Computed values

In2VNbC [R3m] was studied in r2SCAN meta-GGA, where its net spin moment equals 0.00 μB per atom.
Within r²SCAN+rVV10, NiMgCaH4 [P213] is found to have a theoretical min. direct gap of 2.24 eV.